tetragonal CaMnIrGe2 [I-4m2, #119] by DFT (PBEsol) (remark: other calculations of this phase find no net moment) => magnetic moment per formula unit 2.55 μB
orthorhombic Sr2PbNiO5 [Cmc2_1, #36] by r²SCAN+U => magnetic moment 0.00 μB/formula unit
hexagonal ZnTa3Se6 [P6_322, #182] by r2SCAN meta-GGA => net magnetic moment per f.u. 0.00 μ_B
Sc6Ni12Cu6Ga14Ge [Pm-3] by r2SCAN meta-GGA => total spin moment 0.00 μB per formula unit